Calculations on TiNb₆Rh (space group Cmmm) with r2SCAN yield an unscreened Drude plasma energy of 5.24 eV, a smallest eigenvalue of the unscreened plasma frequency tensor of 4.64 eV, a ħω of the lowest plasmon of 10.70 eV, a plasmonic quality factor −ε1/ε2 at 633 nm of 0.39, a total solar absorptance of an opaque surface of 30 % and a light transmittance τv of a 10 nm layer of 16 %.